crystal, space group, functional, ε_∞ (isotropic average), "n_avg (long-wavelength limit, mean over directions)"
CdInGaSe2Te2, "C2, monoclinic", AK13, 6.370, 2.524